Computed values

When Nb2RhPt6 in C2/m is calculated with r²SCAN, the unit cell volume (18 atoms) is 278.8 Å³.
When Sr$_{3}$GeSe$_{4}$ in I$\bar{4}$3m is calculated with r²SCAN+rVV10, the unit cell volume is 1832 Å³ and the number of atoms in the cell is 64.
When SrCu$_{2}$Ge$_{2}$ in I4/mmm is calculated with r²SCAN, the unit cell volume is 184.3 Å³ and the number of atoms in the cell is 10.
When tetragonal SiS$_{2}$ in I$\bar{4}$2d is calculated with PET-OMAD-S (machine-learned potential), the unit cell volume (Z = 4) is 261.2 Å³ and the volume per atom is 21.77 Å³.
When Ba$_{2}$LaSc$_{3}$O$_{8}$ in P4/mmm is calculated with PBE, the unit cell volume is 211.0 Å³ and the number of atoms in the cell is 14.
When Ca$_{5}$GeP$_{2}$ in Pnma is calculated with r²SCAN, the unit cell volume is 873.6 Å³, the number of atoms in the cell is 32 and the volume per atom is 27.30 Å³.
We ran PET-MAD-S 1.6 (machine-learned potential) on PbTiO2Se in P4/mmm and found that its unit cell volume (Z = 1) is 81.79 Å³ and its volume per atom is 16.36 Å³.
We ran r²SCAN on Cs2CrCl6 in I4/mmm and found that its unit cell volume is 543.2 Å³ and its number of atoms in the cell is 18.
We ran PBEsol on MgRh2Si in Fm-3m and found that its unit cell volume (16 atoms) is 209.6 Å³ and its volume per atom is 13.10 Å³.
We ran PET-MAD-S 1.6+D3(BJ) (machine-learned potential) on BaGe$_{7}$P$_{10}$ in P1 and found that its unit cell volume (Z = 1) is 389.3 Å³.
We ran MACE-MPA-0 (machine-learned potential) on BaTi$_{2}$HfO$_{6}$ in P4/mmm and found that its unit cell volume (10 atoms) is 121.9 Å³.
When Li$_{4}$NH in I4$_{1}$/a is calculated with HSE06, the unit cell volume is 227.3 Å³ and the number of atoms in the cell is 24.